Computed values

formula; symmetry; system; theory; remark; result
ordered KNa0.5Li0.5Te0.75Se0.25; Fmm2, no. 42; -; PBEsol; -; εs 10
ordered CdS0.5Se0.5; R3m, no. 160; neutral point defect Se_S (site 4 of 4), 48-atom cell, from the pure elements; PBEsol; -; defect formation energy 0.1 eV
Mo2Ir2PtB5; Imm2, no. 44; -; r2SCAN; -; density of states at the Fermi energy 0.41 per eV per atom
MoRh2Al3; P4/mmm, no. 123; -; MGGAC; -; "spin polarisation in the vicinity of the Fermi level 24.62 %; maximum local spin moment 0.535 Bohr magnetons"
AgOsOCl4; P-1; -; r2SCAN+rVV10; -; "average QTAIM atomic volume of Ag 18.4 Å³; average QTAIM atomic volume of Os 12.4 Å³; average QTAIM atomic volume of O 11.6 Å³; average QTAIM atomic volume of Cl 27.3 Å³"
GaAl2N3; Cc, no. 9; point defect H_i; DD-RSH-CAM; -; "transition level (+1/-1) above Ev 3.58 eV; transition level (+1/-1) below Ec 1.76 eV"
Pd2CuIn; Fm-3m, no. 225; -; r2SCAN; elastically unstable; density 10.6 g cm⁻³
MgHfZr; I4mm, no. 107; -; r2SCAN; -; "spectral reflectance R(λ) at 450 nm 54 %; spectral reflectance R(λ) at 550 nm 58 %; spectral reflectance R(λ) at 633 nm 58 %; spectral reflectance R(λ) at 650 nm 58 %"
Ag3SbS4; Pmn21, no. 31; conduction electrons; r2SCAN + SOC; The undoped crystal's own electrons and holes change the coefficient by 10 μV/K or more up to 10¹⁸ per cm³ at 900 K, and the second set's often at heavier doping and lower temperature too. Those values hang on the gap, and on giving electrons and holes the same relaxation time. r2SCAN usually makes a gap too narrow. HSE06 gives these bands a gap of 1.20 eV; "Seebeck coefficient S at T = 600 K and doping concentration 1e+18 cm⁻³ -328 uV/K; Seebeck coefficient S at T = 600 K and doping concentration 1e+19 cm⁻³ -159 uV/K; Seebeck coefficient S at T = 600 K and doping concentration 1e+20 cm⁻³ -57 uV/K"
Y2CoNi3Ga4; P-4m2, no. 115; -; r2SCAN; -; density of states at the Fermi energy 0.61 per eV per atom
Sc4AuC2Bi; P-6m2, no. 187; -; r2SCAN; -; total DOS at the Fermi energy calculated with SOC 0.40 per eV per atom
Sm2CoScO6; P21/c; N on O's site, site 4e at 0.14 0.21 0.45; r2SCAN with HSE06 band edges; -; "zero-phonon line for hole capture in charge state -1 2.31 eV; vertical emission energy for radiative hole capture by the -1 state 1.71 eV"